rMS-RPBEl gives ordered SrS0.25Se0.75 (Pmmm, no. 47) a m_h* (harmonic average over directions) of 0.521 mₑ. DFT-PBEsol gives Lu2OSeF2 (R-3m, no. 166) ((11-20) in-plane biaxial strain of +2%) a calculated bandgap energy of 2.41 eV. r²SCAN+U shifted to the HSE06 gap predicts that TlMn(BO3)2 (P-1, no. 2) has a long-wavelength refractive index of 2.03, an electronic dielectric constant of 4.12, a refractive index at a wavelength of 589 nm of 2.10, a Δn(λ → ∞) of 0.279, a birefringence Δn at 589 nm of 0.332 and a V_d of 17. HSEsol gives Ce2Ru2Al2C (C2/m, no. 12) (-1% axial strain in the [100] direction) a calculated bandgap energy of 0.00 eV. DFT-r2SCAN predicts that Ca2MgAu2In3 (Cm) has a stiffness matrix element C44 of 50.7 GPa, a stiffness matrix element C55 of 33.1 GPa, a stiffness matrix element C66 of 28.5 GPa, a stiffness matrix element C15 of 1.2 GPa, a stiffness matrix element C25 of 3.6 GPa and a stiffness matrix element C35 of 0.4 GPa. rMS-RPBEl gives Ba2SrWO6(010) (C2/m, no. 12) (6.0 Å thin film) (remark: doubtful: it includes the strain energy of another functional's geometry) a surface energy per unit area of 0.64 J/m². DFT-PBEsol gives Ba2PtNiSb2 (P-6m2, no. 187) a N(E) within ~0.2 eV of E_F of 0.925 states/eV per atom, a spin polarization around the Fermi energy of -10.70 %, a Hill-averaged shear modulus G_H of 24.35 GPa, a Young's modulus E in the Hill approximation of 64.50 GPa, an elastic tensor component C11 of 114.7 GPa and an elastic tensor component C12 of 74.52 GPa. r²SCAN with HSE06 band edges predicts that the O vacancy in tetragonal Ba2YTaO6 (4e (0, 0, 0.26)) (remark: further charges may be stable) has a ZPL (h⁺ capture at q = +1) of 3.50 eV, a ⟨ħω⟩ (h⁺ capture, initial q = +1) of 51 meV and a free-to-bound emission peak (radiative hole capture, initial q = +1) of 2.54 eV.